First-principles data

Si2SnSr2 [Cmmm, orthorhombic], Mössbauer signal from 119Sn nuclei by r²SCAN -> isomer shift against CaSnO3 or SnO2 (Sn) 2.40 mm/s, quadrupole splitting (Sn) 2.13 mm/s, field gradient Vzz (Sn) -23.6 ×10²¹ V/m², field gradient's asymmetry (Sn) 0.73